r2SCAN+U+rVV10 gives PuVCl5 (P21/m) an E_above_hull of 49 meV/atom, a crystallographic density D_x of 4.36 g/cc and a ΔE_f with SOC of -2.021 eV/atom. r2SCAN+U+rVV10 predicts that CsPbVBr6 (cesium lead vanadium bromide) (C2, monoclinic) has an E_above_hull of 79 meV/atom, a crystallographic density D_x of 4.08 g/cc and a ΔE_f with SOC of -1.201 eV/atom. r2SCAN gives BaNdReN4 (barium neodymium rhenium nitride) (P2_1/m, monoclinic) (remark: 4f levels left out) an E_above_hull of 0.0 meV/atom, a crystallographic density D_x of 6.75 g/cc and a ΔE_f with SOC of -1.048 eV/atom. r2SCAN+rVV10 predicts that C12H9BrN2O (P-1, triclinic) has an E_above_hull of 259 meV/atom, an atomisation energy per atom of 5.17 eV/atom and a crystallographic density D_x of 1.79 g/cc.